Si4Ge3Sn [Pmm2], (010)-plane biaxial strain: +1.5%
functional: GFN1-xTB (tight binding)
volume per atom: 24.4 Å³/atom

Sc6PdAl3 [P21/m]
functional: DFT (r2SCAN)
ωp: 1.71 eV
root mean square (RMS) electron velocity on the Fermi surface: 1.62 ×10⁵ m/s
λ × ρ0: 29.8 ×10⁻¹⁶ Ω m²
minimum plasma frequency: 1.36 eV
maximum Drude plasma frequency: 2.07 eV
resistivity–mean free path product along the best axis: 20.6 ×10⁻¹⁶ Ω m²

CaAg2O4 [I41/a], Ag_Ca defect
functional: r2SCAN with HSE06 band edges
unpaired-spin count for q = 0: 1
unpaired-spin count for q = -1: 0.00

Cs3RbSn4Bi2Sb2 [Pm], m/n superlattice, m = 2, n = 2
functional: DFT (PBEsol)
formation energy per atom: -0.32 eV atom⁻¹

AlPaGeO6 [P-31c]
functional: r2SCAN + spin-orbit coupling
spin-splitting energy ΔE (VB): 0.00 meV
valence-band spin-splitting constant: 0.00 eV Å
conduction-electron spin splitting: 0.00 meV
linear spin-splitting coefficient of the conduction band: 0.00 eV Å

SrCuSb [P63/mmc], at a temperature of 300 K
functional: r2SCAN+rVV10
third-order force as a percentage of the second-order force for classical thermal displacements: 20
percentage contribution of four-phonon processes to the scattering of heat-carrying phonons: 10
percentage of lattice thermal conductivity from wave-like tunnelling: 1

3R-niobium diselenide, Bi_Se defect (site 1 of 2), substituted fraction x = 1/32
functional: PET-MAD-S 1.6 (machine-learned potential)
remark: doubtful: it includes the strain energy of another functional's geometry
energy of substitution: 2.12 eV

Hf2CoPtGe2 [P3m1]
functional: DFT (LDA)
formation energy per atom: -0.82 eV atom⁻¹

Ba2Sr5Bi3P2 [I4/mmm]
functional: r2SCAN+rVV10
remark: metallic, and in good metals electrons carry most of the heat
ratio of bulk modulus to shear modulus: 1.70
vl: 3.34 km s⁻¹
speed of sound (transverse waves): 1.91 km s⁻¹
mean sound speed: 2.13 km s⁻¹
Debye temperature TD: 186 K
amorphous limit of the lattice thermal conductivity: 0.34 W/m-K

VWMoMn [F-43m]
functional: DFT (r2SCAN)
formation energy per atom: -0.01 eV atom⁻¹

LiMnFeO4 [Imma]
functional: r2SCAN+U
E_hull: 19 meV atom⁻¹
D_calc: 4.26 g cm⁻³

LiCoF4 [P21/c]
functional: r2SCAN+U
stiffness coefficient c11: 98.0 GPa
stiffness coefficient c12: 52.2 GPa
stiffness coefficient c13: 43.7 GPa
stiffness coefficient c22: 93.0 GPa
stiffness coefficient c23: 59.5 GPa
stiffness coefficient c33: 130 GPa

Sr3Ga2O6 [I4/mmm], Sm on Sr's site, site 2a at 0 0 0
functional: r2SCAN with HSE06 band edges
remark: 4f levels left out
(1+/0) charge transition level above the VBM: 2.83 eV
(1+/0) charge transition level below the CBM: 0.02 eV

TiAl12 [Im-3]
functional: DFT (r2SCAN)
PDOS(EF) of titanium 3d orbitals per eV per atom of Ti: 2.51
PDOS(EF) of aluminum 3p orbitals per eV per atom of Al: 0.37

SrMgSe2 [R-3m]
functional: DFT (PBEsol)
frequency of the lowest Γ-point optical mode (negative values denote imaginary frequencies): 115.8 cm⁻¹
average electronic part of the relative permittivity: 6.165
directionally averaged long-wavelength refractive index: 2.483
birefringence n∥ − n⊥ relative to the optic axis: 0.021

Sr2MgZn [P4/mmm], +3.38% shear strain between [100] and [001]
functional: HISS
frequency of the lowest Γ-point optical mode (negative values denote imaginary frequencies): 75.23 cm⁻¹